Simulation summary

Formula & Space group & Functional & Result \\
\hline
strontium copper oxide (SrCu₂O₄) & I4₁/a & r2SCAN shifted to the HSE06 gap & refractive index at long wavelengths 2.52; electronic permittivity 6.36; refractive index at 589 nm 2.88; birefringence at long wavelengths 0.569; birefringence at 589 nm 0.800; onset of direct absorption at 1 per μm 2.42 eV \\
FeAsO4 & P6422 & r2SCAN+U shifted to the HSE06 gap & refractive index at long wavelengths 1.66; electronic permittivity 2.76; refractive index at 589 nm 1.70; birefringence at long wavelengths 0.006; birefringence at 589 nm 0.008; Abbe number 23 \\